At the r²SCAN level, bismuth sulfochloride [Pnma] shows a cell volume of 326.4 Å³ and a number of atoms in the cell of 12. According to optB88-vdW, Hg2BC2 [I4/mmm] has a cell volume V of 145.3 Å³ and a number of formula units Z of 2. At the SCAN+rVV10 level, NbMoSi4 [P4/mmm] shows a cell volume of 83.31 Å³ and a number of atoms in the cell of 6. According to r2SCAN+U+rVV10, Bi₂Ni₂O₅ [P1̄] has a unit cell volume (Z = 2) of 256.1 Å³. At the PBEsol level, barium carbonate [R3m] shows a cell volume (hexagonal axes, 15 atoms) of 224.1 Å³. According to PET-OMat-S (machine-learned potential), RhPt₂ [Immm] has a volume of the unit cell (6 atoms) of 90.44 Å³. According to r²SCAN, CsNa₃Th₂F₁₂ [P3̄] has a volume of the unit cell (36 atoms) of 544.7 Å³ and a volume per atom of 15.13 Å³. According to r2SCAN+D3(BJ)-ATM, zinc gallate spinel has a conventional cell volume of 574.5 Å³ and a number of formula units Z of 8. According to r²SCAN, YNbIr₂Sb₂ [Pmn2₁] has a unit cell volume of 258.1 Å³ and a number of formula units Z of 2. At the PET-OMat-S (machine-learned potential) level, CdMg₄Te₅ [Cm] shows a cell volume (20 atoms) of 698.3 Å³. According to r²SCAN, LaB3O6 [C2/c] has a unit cell volume of 422.4 Å³ and a number of formula units Z of 4. At the r²SCAN level, SrLaAsS [R3m] shows a unit cell volume (hexagonal axes, Z = 3) of 348.8 Å³. According to r2SCAN+rVV10, MgBeTe₂ [I4̄2d] has a cell volume (16 atoms) of 438.9 Å³. At the r2SCAN+U level, nickel pyrovanadate [C2/m] shows a volume of the unit cell of 259.6 Å³, a number of formula units Z of 2 and a volume per atom of 11.80 Å³. According to r2SCAN+rVV10, CeCl2F6 [Immm] has a cell volume of 291.1 Å³, a number of atoms in the cell of 18 and a volume per atom of 16.17 Å³. At the HSE06 level, Ca3PbTi4O12 [Pm] shows a cell volume V (Z = 1) of 229.2 Å³. At the MACE-MPA-0 (machine-learned potential) level, Ta₂TiNi₆Al₃ [Immm] shows a volume of the unit cell (24 atoms) of 314.4 Å³ and a volume per atom of 13.10 Å³. According to r2SCAN+D3(BJ)+SOC, ScInSe3 [P21/m] has a cell volume of 271.0 Å³ and a number of formula units Z of 2. At the r²SCAN level, Mg₅Tl₂In₁₂Si₅Sb₄P₂₀ [I4̄2m] shows a volume of the unit cell of 2446 Å³ and a number of formula units Z of 2. At the r²SCAN level, Na₂SiSe₃ [Ama2] shows a unit cell volume of 623.8 Å³ and a number of formula units Z of 4. At the r²SCAN level, Ni2AuIn4 [R-3m] shows a volume of the unit cell (hexagonal axes, 21 atoms) of 413.6 Å³. According to r²SCAN, Rb2CdZnAs2 [P-6m2] has a unit cell volume of 183.5 Å³ and a number of formula units Z of 1. At the HSE06 level, CaNiSi₂ [Cmcm] shows a unit-cell volume (Z = 4) of 276.6 Å³. According to r²SCAN, Bi₂CdSe₃Cl₂ [C2/m] has a conventional cell volume of 436.2 Å³ and a number of atoms in the cell of 16.